With vdW-DF-cx, we obtain for ScRhNiCd (space group F-43m) a conventional cell volume (16 atoms) of 248.0 Å³ and a volume per atom of 15.50 Å³.

With r2SCAN, we obtain for Co$_{5}$Ga$_{6}$ (space group Immm, orthorhombic) a volume of the unit cell of 272.8 Å³, a number of formula units Z of 2 and a volume per atom of 12.40 Å³.

Calculations on CoPd$_{7}$Si$_{2}$ (space group I4/mmm, tetragonal) with PBEsol yield a unit-cell volume (Z = 2) of 291.0 Å³.

With PBE+D3(BJ), we obtain for AuScCl4 (space group C2/m) a volume of the unit cell (Z = 2) of 312.6 Å³.